Calculated properties

* ScNiAs in P63mc: r²SCAN Sc 3d PDOS at EF (states/eV/Sc atom) 0.13, Ni 3d PDOS at EF (states/eV/Ni atom) 0.060, As 4s PDOS at EF (states/eV/As atom) 0.003, As 4p PDOS at EF (states/eV/As atom) 0.047
* TaSeAt in F-43m, cubic: r²SCAN+rVV10 Ta 5d PDOS at EF (states/eV/Ta atom) 1.52, Se 4p PDOS at EF (states/eV/Se atom) 0.23, At 6p PDOS at EF (states/eV/At atom) 0.094
* VCrGe in Pnma, orthorhombic: r²SCAN V 3d PDOS at EF (states/eV/V atom) 0.62, Cr 3d PDOS at EF (states/eV/Cr atom) 0.36, Ge 4s PDOS at EF (states/eV/Ge atom) 0.014, Ge 4p PDOS at EF (states/eV/Ge atom) 0.098
* Ca3Ni4Ge4 in Immm, orthorhombic: r²SCAN Ca 3d PDOS at EF (states/eV/Ca atom) 0.31, Ni 3d PDOS at EF (states/eV/Ni atom) 0.62, Ge 4s PDOS at EF (states/eV/Ge atom) 0.027, Ge 4p PDOS at EF (states/eV/Ge atom) 0.50